1. C₅H₄I₂OS₂ [C2/c]: LDA (remark: doubtful: it includes the strain energy of another functional's geometry) formation energy per atom -0.20 eV atom⁻¹
2. paraelectric SbSI [Pnma]: optB88-vdW formation energy per atom -0.36 eV atom⁻¹; vs experimental value: SbSI (phase not stated): formation enthalpy = -25.4 kcal/mol (vapour pressure measurement)
3. CaRuSn [P4/nmm]: PBEsol+SOC (remark: doubtful: it includes the strain energy of another functional's geometry) formation energy per atom -0.39 eV atom⁻¹
4. La₂VAl₃ [R-3m]: r²SCAN formation energy per atom -0.42 eV atom⁻¹
5. SnO2 [I4/m]: r²SCAN formation energy per atom -1.76 eV atom⁻¹; vs experimental value: SnO2 (tetragonal, P42/mnm): formation enthalpy = -581 kJ/mol (293 K)
6. Mg₂Ge₂NSb₃ [C2]: PBEsol formation energy per atom -0.11 eV atom⁻¹
7. TaFe₅C [P4/mmm]: r²SCAN formation energy per atom -0.11 eV atom⁻¹
8. Ca₃Ni₂Sn₄ [C2/m]: r²SCAN formation energy per atom -0.54 eV atom⁻¹
9. CaMgSi [Pnma]: PBE formation energy per atom -0.44 eV atom⁻¹
10. Li₂CdSn [F-43m]: r²SCAN formation energy per atom -0.36 eV atom⁻¹
11. zincblende mercury selenide: r²SCAN formation energy per atom -0.26 eV atom⁻¹; vs experimental value: formation enthalpy = -57.011 kJ/mol (α, 298 K)
12. ZrSi2 [Cmcm]: r²SCAN+D4 formation energy per atom -0.68 eV atom⁻¹; vs experimental value: formation enthalpy = -159.4 kJ/mol, or -0.5507 eV/atom (orthorhombic, 298 K)